Calculated properties

RhAl3 (Pm-3m, cubic) | r²SCAN (remark: doubtful) | Fermi-surface average of vF: 6.133 10⁵ m/s
L12 NaPb3 | PBE+D3(BJ) (remark: doubtful) | Fermi-surface average of vF: 6.020 10⁵ m/s
α-zirconium | PW91 (remark: doubtful) | Fermi-surface average of vF: 2.902 10⁵ m/s
TiNbCu2 (P-6m2, hexagonal) | GGA-PBE (remark: doubtful) | Fermi-surface average of vF: 2.592 10⁵ m/s
ScGe (Cmcm) | r²SCAN (remark: doubtful) | Fermi-surface average of vF: 4.802 10⁵ m/s
SrPb (Cmcm) | LDA (remark: doubtful) | Fermi-surface average of vF: 4.327 10⁵ m/s
SiOs (Pm-3m, cubic) | rev-vdW-DF2 (remark: doubtful) | Fermi-surface average of vF: 9.067 10⁵ m/s
LaIn3 (Pm-3m), +1.5% uniaxial strain along [110] | LDA (remark: doubtful) | Fermi-surface average of vF: 6.110 10⁵ m/s
RuNi (P4/mmm, tetragonal) | PW91 (remark: doubtful) | Fermi-surface average of vF: 3.699 10⁵ m/s
SbI (antimony monoiodide) (P63/mmc, hexagonal) | GGA-PBEsol (remark: doubtful) | Fermi-surface average of vF: 7.453 10⁵ m/s
B2 ZnAu | GGA-PBEsol (remark: doubtful) | Fermi-surface average of vF: 16.03 10⁵ m/s
L12 Ni3Ge (Pm-3m), at 4 GPa | r²SCAN | Fermi-surface average of vF: 1.717 10⁵ m/s | direction-averaged Drude plasma frequency: 1.937 eV | directionally averaged resistivity–mean free path product: 23.45 10⁻¹⁶ Ω m²
Au2AgIn (P3m1, trigonal) | WC | Fermi-surface average of vF: 10.31 10⁵ m/s
B2 CuPd (Pm-3m, cubic) | GGA-PBEsol | Fermi-surface average of vF: 3.764 10⁵ m/s | direction-averaged Drude plasma frequency: 6.013 eV | directionally averaged resistivity–mean free path product: 8.593 10⁻¹⁶ Ω m²
MoRu2Al (Fm-3m) | GGA-PBEsol | Fermi-surface average of vF: 2.312 10⁵ m/s | G_VRH: 96.37 GPa | polycrystalline Young's modulus (Hill): 258.0 GPa | elastic constant C11: 359.1 GPa | elastic constant C12: 219.5 GPa | elastic constant C44: 119.6 GPa
D022 VAl3 (I4/mmm), +3% biaxial strain in the (001) plane, other dimensions held | r²SCAN | Fermi-surface average of vF: 2.173 10⁵ m/s | strain energy: 26.01 meV per atom | mean in-plane stress σ∥ (positive = tensile): 8.950 GPa
alpha-Ti (P63/mmc), -3.6% biaxial strain in the (0001) plane, other dimensions held | LDA (remark: doubtful) | Fermi-surface average of vF: 2.557 10⁵ m/s
EuZnSe2 (R-3m, rhombohedral) | GGA-PBE | Fermi-surface average of vF: 1.334 10⁵ m/s | maximum site-projected spin moment: 6.598 Bohr magnetons
CdSe (cadmium selenide) (Fm-3m, cubic) | GGA-PBEsol | Fermi-surface average of vF: 4.429 10⁵ m/s | energy relative to wurtzite: 91.46 meV per atom
NaSn (P4/mmm, tetragonal), using the NaBi cell parameters | r²SCAN | Fermi-surface average of vF: 9.805 10⁵ m/s
LaBi3 (Pm-3m) | r²SCAN (remark: doubtful) | Fermi-surface average of vF: 8.479 10⁵ m/s
L10 NiCu (P4/mmm) | vdW-DF-cx | Fermi-surface average of vF: 2.944 10⁵ m/s
CoTi (Pm-3m) | GGA-PBEsol | Fermi-surface average of vF: 3.253 10⁵ m/s
Ni3Si (Pm-3m) | GGA-PBEsol | Fermi-surface average of vF: 1.681 10⁵ m/s | direction-averaged Drude plasma frequency: 1.836 eV | directionally averaged resistivity–mean free path product: 24.49 10⁻¹⁶ Ω m²